{"compound": "V2MnIr3", "space_group": "#65", "method": "r²SCAN", "DOS at the Fermi level [per eV per atom]": 0.58}
{"compound": "Mg2InAl", "space_group": "P4/mmm", "method": "r²SCAN", "remark": "metallic, and in good metals electrons carry most of the heat", "ratio of bulk modulus to shear modulus": 1.98, "longitudinal sound velocity [km/s]": 4.84, "shear-wave speed cs [km/s]": 2.66, "mean sound speed [km/s]": 2.96, "ΘD [K]": 321, "minimum lattice thermal conductivity κ_min [W/mK]": 0.75}